DFT results

Compound; Symmetry; Functional; Remark; Result
CoNiAl4; P4/mmm; HSE06 hybrid DFT; -; "volume of the unit cell 88.62 Å³; number of atoms in the cell 6"
wakefieldite (yttrium vanadate); -; PET-MAD-S 1.6+D3(BJ) (machine-learned potential); -; "cell volume V 317.5 Å³; number of formula units Z 4"
Zn2PtSn; Cmc21; r2SCAN meta-GGA; -; "unit cell volume 287.8 Å³; number of formula units Z 4; volume per atom 17.99 Å³"
YBiO₂Br₂; Pmma, orthorhombic; GGA-PBEsol; -; "unit-cell volume (12 atoms) 248.2 Å³; volume per atom 20.68 Å³"
wurtzite boron monophosphide; -; DFT-LDA; -; "volume of the unit cell 45.36 Å³; number of atoms in the cell 4; volume per atom 11.34 Å³"
CsAgUS3; Cmcm; r2SCAN+rVV10; -; "cell volume 653.5 Å³; number of formula units Z 4"
ordered W₀.₂₅Mo₀.₇₅Se₀.₅Te₁.₅; P3m1, trigonal; rVV10; -; "unit cell volume 302.5 Å³; number of atoms in the cell 12"
MgCdTe2; Amm2; LAK; -; cell volume V (16 atoms) 583.0 Å³
C14 Laves phase TaFe₂; -; RPBE; -; conventional cell volume (12 atoms) 160.3 Å³
Mg₃InPt₄Zn₄ intermetallic; Pmm2, orthorhombic; PET-MAD-S 1.6 (machine-learned potential); -; "unit-cell volume (12 atoms) 195.2 Å³; volume per atom 16.27 Å³"
GaTaO4; F-43m; OFR2; -; "cell volume 601.7 Å³; number of atoms in the cell 24; volume per atom 25.07 Å³"
BiZnO₃ (bismuth zinc oxide); R3, rhombohedral; r2SCAN meta-GGA; -; "unit-cell volume (hexagonal axes) 380.4 Å³; number of formula units Z 6"
Ru₃Pt intermetallic; Pmm2, orthorhombic; LAK; -; volume of the unit cell (4 atoms) 58.04 Å³
NiPt₂Rh intermetallic; P4/mmm, tetragonal; MACE-MPA-0 (machine-learned potential); -; conventional cell volume (Z = 1) 57.07 Å³
elemental ruthenium (Ru); -; EAM (force field); -; "unit cell volume 27.16 Å³; number of atoms in the cell 2; volume per atom 13.58 Å³"
Sn₅Se₅S; Cm, monoclinic; r2SCAN meta-GGA; -; "unit cell volume 599.4 Å³; number of atoms in the cell 22; volume per atom 27.24 Å³"
CdIr₃Sb₃S₅; R3, rhombohedral; r2SCAN+rVV10; -; "unit cell volume (hexagonal axes, Z = 3) 686.5 Å³; volume per atom 19.07 Å³"
SrIn2O4; Pnma; r2SCAN meta-GGA; -; "unit-cell volume 372.1 Å³; number of formula units Z 4"
MnFe₃ intermetallic; P6₃/mmc, hexagonal; HSE06 hybrid DFT; -; unit cell volume (Z = 2) 111.6 Å³
Po3As2; R-3m; rev-vdW-DF2; -; unit cell volume (hexagonal axes, 15 atoms) 452.8 Å³
LaYNi₂ intermetallic; Pm, monoclinic; GGA-PBEsol; -; "unit-cell volume 81.68 Å³; number of atoms in the cell 4; volume per atom 20.42 Å³"
ZrMoN2; P-6m2; SevenNet-0 (machine-learned potential); -; "cell volume V 43.79 Å³; number of formula units Z 1"
AlNb₄Mo₅ intermetallic; P4/mmm, tetragonal; PET-OMAD-S (machine-learned potential); -; conventional cell volume (Z = 1) 160.6 Å³
ordered Hf₀.₅Zr₀.₅WC₂; P2/m, monoclinic; r2SCAN+SOC; -; "cell volume (8 atoms) 90.89 Å³; volume per atom 11.36 Å³"
dipotassium hexaiodorhenate (K₂ReI₆); Fm3̄m, cubic; SevenNet-0 (machine-learned potential); -; conventional cell volume (Z = 4) 1492 Å³
ordered Zn₁.₅Hg₀.₅WO₄; P1, triclinic; GGA-PBEsol; -; "volume of the conventional unit cell (14 atoms) 193.5 Å³; volume per atom 13.82 Å³"
K₂CrO₂ (potassium chromium oxide); P3̄m1, trigonal; r2SCAN meta-GGA; -; unit-cell volume (Z = 1) 94.50 Å³
Ca₂Ti₄V₂O₁₃ (calcium titanium vanadium oxide); C2/m, monoclinic; PBE+U; -; volume of the unit cell (Z = 2) 525.4 Å³
W₂SSe₂Te; P3m1, trigonal; HSE06+D3; -; "unit cell volume 124.0 Å³; number of formula units Z 1"
CdZnSe2; P-4m2; MACE-MPA-0+D3(BJ) (machine-learned potential); -; "unit cell volume 102.7 Å³; number of atoms in the cell 4; volume per atom 25.68 Å³"
nickel thiogallate (NiGa₂S₄); P3̄m1, trigonal; MACE-MPA-0+D3(BJ) (machine-learned potential); not the ground state; volume of the unit cell (Z = 1) 131.6 Å³
Sr₅CaO₆ (strontium calcium oxide); C2/m, monoclinic; r2SCAN meta-GGA; -; "unit cell volume 398.5 Å³; number of atoms in the cell 24; volume per atom 16.61 Å³"